| compound | space group | functional | result |
|---|---|---|---|
| HfCu4Zn4 | I4/mmm | r2SCAN | unit cell volume 247.4 Å³; number of atoms in the cell 18; volume per atom 13.74 Å³ |
| TaCu2 | #139 | PBEsol | cell volume 80.94 Å³; number of atoms in the cell 6 |
| PdTiTe2 | Pmn21 | PBEsol | volume of the unit cell 199.9 Å³; number of formula units Z 2 |
| AuAs3O6 | #10 | r2SCAN | conventional cell volume (Z = 1) 134.4 Å³ |
| ScLaCuGa | #216 | MS2 | unit cell volume 346.7 Å³; number of formula units Z 4 |
| Sc4Rh3Cu | #123 | r2SCAN | unit cell volume (Z = 1) 133.4 Å³ |
| MgPdCd | #62 | r2SCAN | volume of the unit cell 211.0 Å³; number of formula units Z 4 |
| Zr2N | #136 | PET-OMAD-S (machine-learned potential) | cell volume V 94.00 Å³; number of atoms in the cell 6; volume per atom 15.67 Å³ |
| MnFe2Ge | #139 | PBEsol | cell volume 88.46 Å³; number of formula units Z 2 |
| Cd8Mg2SeSTe8 | P1 | PET-OMat-S (machine-learned potential) | conventional cell volume 680.5 Å³; number of formula units Z 1 |
| Cs3YF6 | Fm-3m | HSE06 | cell volume 998.4 Å³; number of atoms in the cell 40 |
| Cu4OI2 | C2/m | r2SCAN+rVV10 | unit-cell volume (28 atoms) 629.4 Å³ |
| CdHgS2 | P3m1 | PBE | conventional cell volume 105.9 Å³; number of formula units Z 1; volume per atom 26.46 Å³ |
| Sr3PbTi2O9 | P-3m1 | r2SCAN | unit cell volume (15 atoms) 194.5 Å³ |
| rubidium chloride (RbCl) | #160 | PET-OMAD-S (machine-learned potential) | conventional cell volume (hexagonal axes, 12 atoms) 419.3 Å³ |
| trifluoramine oxide (NOF3) | #186 | r2SCAN+D4 | unit cell volume (Z = 2) 142.4 Å³ |
| Ir3Zn | P63/mmc | r2SCAN | volume of the unit cell (8 atoms) 112.7 Å³ |
| KCoH3 | Pm-3m | r2SCAN | volume of the conventional unit cell (Z = 1) 47.85 Å³; volume per atom 9.570 Å³ |
| NaPb2BiSe4 | #12 | r2SCAN+rVV10 | unit cell volume (16 atoms) 444.3 Å³ |
| Ag2HgGeS2Te2 | C2 | LDA | volume of the unit cell 411.0 Å³; number of formula units Z 2 |
| AuGe7V16O48 | #1 | r2SCAN+U | cell volume V 740.9 Å³; number of atoms in the cell 72 |
| Ni8InSn2 | #71 | PET-OMat-S (machine-learned potential) | conventional cell volume 303.8 Å³; number of atoms in the cell 22 |
| Cu2Ag2SO | #35 | BLYP | unit cell volume 246.8 Å³; number of atoms in the cell 12 |
| ScTi4Tl5 | #123 | PET-OMat-S (machine-learned potential) | unit cell volume (10 atoms) 207.6 Å³ |
| aluminum orthoborate (AlBO3) | #12 | r2SCAN | conventional cell volume (Z = 4) 154.0 Å³ |
| AgNbTe2 | Cm | r2SCAN+rVV10 | cell volume 392.2 Å³; number of formula units Z 4 |
| aluminum arsenide (AlAs) | - | PET-MAD-S 1.6 (machine-learned potential) | unit cell volume 183.4 Å³; number of atoms in the cell 8 |
| MoWNb2S4Se4 | #25 | BEEF-vdW | volume of the conventional unit cell 258.5 Å³; number of formula units Z 1 |
| Ti2CSn | Ama2 | MACE-MPA-0 (machine-learned potential) | cell volume V 298.7 Å³; number of atoms in the cell 16 |
| AuCu4 | #139 | r2SCAN | conventional cell volume 127.7 Å³; number of formula units Z 2 |
| CdZnAsI | R3m | r2SCAN+rVV10 | unit-cell volume (hexagonal axes) 345.8 Å³; number of atoms in the cell 12 |
| BaAsF | #63 | PBEsol | cell volume 277.8 Å³; number of atoms in the cell 12 |